Simulation summary

Ga$_{2}$Al$_{4}$PNAs$_{4}$ in Cm by PBEsol => transverse acoustic velocity v$_{T}$ in polycrystalline form 3.332 km/s, Θ$_{D}$ (elastic) 407.3 K
MnCo$_{5}$Ni$_{2}$ in I4/mmm by PBEsol => transverse acoustic velocity v$_{T}$ in polycrystalline form 3.505 km/s, Θ$_{D}$ (elastic) 530.3 K
Cs$_{2}$ThCl$_{4}$IBr in Cm by PBEsol => transverse acoustic velocity v$_{T}$ in polycrystalline form 0.941 km/s, Θ$_{D}$ (elastic) 94.71 K
HfZrB in P2$_{1}$/m, P21/m order with 64% unlike pairs by PET-OMAD-S (machine-learned potential) => transverse acoustic velocity v$_{T}$ in polycrystalline form 2.347 km/s, Θ$_{D}$ (elastic) 308.9 K
AlCrRh4Ga2 in P4/mmm by r2SCAN => transverse acoustic velocity v$_{T}$ in polycrystalline form 3.094 km/s, Θ$_{D}$ (elastic) 432.5 K
CaZnP in C2/m by HSE12s => transverse acoustic velocity v$_{T}$ in polycrystalline form 3.108 km/s, Θ$_{D}$ (elastic) 369.7 K
In3GaTeS3 in Pm by PBEsol => transverse acoustic velocity v$_{T}$ in polycrystalline form 1.991 km/s, Θ$_{D}$ (elastic) 226.8 K
MgZnGeSiO$_{6}$ in Cc by MACE-MPA-0+D3(BJ) (machine-learned potential) => transverse acoustic velocity v$_{T}$ in polycrystalline form 3.228 km/s, Θ$_{D}$ (elastic) 475.9 K
In4AlAs3Sb2 in Imm2 by r2SCAN => transverse acoustic velocity v$_{T}$ in polycrystalline form 2.286 km/s, Θ$_{D}$ (elastic) 244.4 K
Mg$_{3}$ZnO$_{4}$ in P$\bar{4}$3m by PBEsol => transverse acoustic velocity v$_{T}$ in polycrystalline form 3.536 km/s, Θ$_{D}$ (elastic) 518.3 K
YCuS2 in C2/m, on the lattice of YCuSe2 by PBEsol => transverse acoustic velocity v$_{T}$ in polycrystalline form 2.759 km/s, Θ$_{D}$ (elastic) 322.4 K
La$_{3}$YLu$_{4}$O$_{12}$ in Pm by MACE-MPA-0 (machine-learned potential) => transverse acoustic velocity v$_{T}$ in polycrystalline form 2.910 km/s, Θ$_{D}$ (elastic) 397.8 K
KTlIn$_{2}$F$_{4}$ in Pm by PBEsol => transverse acoustic velocity v$_{T}$ in polycrystalline form 1.299 km/s, Θ$_{D}$ (elastic) 160.8 K
Mo$_{3}$Cu in P2/m by PBEsol => transverse acoustic velocity v$_{T}$ in polycrystalline form 2.771 km/s, Θ$_{D}$ (elastic) 380.6 K
SrFe$_{2}$O$_{4}$ in Imma by r2SCAN => transverse acoustic velocity v$_{T}$ in polycrystalline form 3.415 km/s, Θ$_{D}$ (elastic) 488.3 K
Ga$_{4}$AlN$_{5}$ in R3m by PBEsol => transverse acoustic velocity v$_{T}$ in polycrystalline form 4.399 km/s, Θ$_{D}$ (elastic) 650.8 K